First-principles data

Calculations on ordered Hf0.75Ti0.25Rh (P4/mmm, no. 123) with r2SCAN yield a mean atoms-in-molecules (AIM) charge on Hf of 1.59 e, a mean atoms-in-molecules (AIM) charge on Ti of 1.47 e and a mean atoms-in-molecules (AIM) charge on Rh of -1.56 e.
Calculations on InP/In0.1875Al0.25Ga0.5625As0.6875Sb0.3125 on InP(001) with HSE06+SOC yield a CBO (In0.1875Al0.25Ga0.5625As0.6875Sb0.3125 − InP) of 0.221 eV, a VBO (InP − In0.1875Al0.25Ga0.5625As0.6875Sb0.3125) of -0.618 eV, a computed band gap E_g of InP of 1.384 eV and a computed band gap E_g of In0.1875Al0.25Ga0.5625As0.6875Sb0.3125 of 0.988 eV.
Calculations on a Te_Mg center in Sr2MgTeO6 (C2/m, no. 12) (in the growth that favours it most) with r2SCAN with HSE06 band edges (remark: further charges may be stable) yield a formation energy (charge +4, Fermi level at VBM) of -6.21 eV, a formation energy (charge +3, Fermi level at VBM) of -4.04 eV and a formation energy (charge +2, Fermi level at VBM) of -2.50 eV.
With r2SCAN, we obtain for HfTiMoNi (F-43m, no. 216) a reflectivity for light of wavelength 450 nm of 51 %, a reflectivity for light of wavelength 550 nm of 54 %, a reflectivity for light of wavelength 633 nm of 60 % and a reflectivity for light of wavelength 650 nm of 60 %.